DFT results

[a photodiode's simulation (drift-diffusion, with HSE06's gap and AMSET on r²SCAN's bands)] Zn4Se3S [P-43m, #215] (remark: for evenly absorbed light, since the calculation absorbs none): photodetector bandwidth = 17.51 GHz, photocurrent density at saturation = 4350.2 A/cm²